BaUO3 (Pm-3m): calculated and measured properties

Formation energy. In the lab it is -1690 kJ/mol, or -3.503 eV/atom (formation enthalpy, cubic, 298.15 K, derived from samples BaUO3.20 and BaUO3.06, solution calorimetry). Calculations give -3.364 eV/atom with r²SCAN.

Density. Experiment gives 8.25 g/cm³ (cubic perovskite). Calculations give 7.95 g/cm³ with r²SCAN.